{"formula": "FePtGa₂", "sg": "P4/mmm", "xc": "r²SCAN", "remark": "doubtful: it relaxed to a cell whose proportions differ from the given one's by over 8%; another spin order may be lower", "total magnetic moment per formula unit [μB]": 2.26}
{"formula": "Fe3Sn", "sg": "Pm-3m", "xc": "LDA (VWN)", "total magnetic moment per formula unit [μB]": 6.35}
{"formula": "Ca2LaRuO6", "sg": "C2/m", "xc": "PBEsol", "remark": "another spin order may be lower", "total magnetic moment per formula unit [μB]": 2.99}
{"formula": "Rb₂Zn₃Sn₂Sb₆", "sg": "I-43m", "xc": "r²SCAN", "total magnetic moment per formula unit [μB]": 0.00}
{"formula": "Li₅CuS₃", "sg": "Cccm", "xc": "r²SCAN", "total magnetic moment per formula unit [μB]": 0.00}
{"formula": "Fe4AlGaB4", "sg": "C2/m", "xc": "PBEsol", "remark": "doubtful: it relaxed to a cell whose proportions differ from the given one's by over 8%; another spin order may be lower", "total magnetic moment per formula unit [μB]": 4.77}
{"formula": "Ba₄CaMo₃O₁₂", "sg": "Immm", "xc": "r2SCAN+U", "total magnetic moment per formula unit [μB]": 0.00}
{"formula": "Sc₂OCl", "sg": "R-3m", "xc": "r2SCAN+rVV10", "total magnetic moment per formula unit [μB]": 0.00}
{"formula": "Bi₃Se₄", "sg": "R-3m", "xc": "optB88-vdW", "total magnetic moment per formula unit [μB]": 0.00}
{"formula": "MnAg₂Au", "sg": "I-4m2", "xc": "r²SCAN", "total magnetic moment per formula unit [μB]": 0.00}
{"formula": "YSnF₇", "sg": "P2₁/c", "xc": "r²SCAN", "total magnetic moment per formula unit [μB]": 0.00}
{"formula": "Y2GaGe", "sg": "Amm2", "xc": "r²SCAN", "total magnetic moment per formula unit [μB]": 0.00}